Simulation summary

Within PBEsol+DMFT, BaMn₃O₄ (space group Cmmm) is found to have a largest lasting moment of a d shell in the paramagnet of 4.783 μB and a largest instantaneous moment of a d shell of 4.805 μB. Within PBEsol+DMFT, Ti₄C₅ (space group I4/m) is found to have a largest lasting moment of a d shell in the paramagnet of 0.000 μB, a largest instantaneous moment of a d shell of 1.474 μB and a mass enhancement of the quasiparticles of 1.022. Within PBEsol+DMFT, a neutral Sc vacancy in ScTiMn4 (space group F-43m) (24-atom cell) is found to have a largest lasting moment of a d shell in the paramagnet of 0.957 μB and a largest instantaneous moment of a d shell of 2.303 μB. Y3TiO (space group Pm-3m) (on the lattice of Y3ZrO) was studied in PBEsol+DMFT, where its largest lasting moment of a d shell in the paramagnet equals 1.048 μB, its largest instantaneous moment of a d shell equals 1.894 μB and its mass enhancement of the quasiparticles equals 1.512.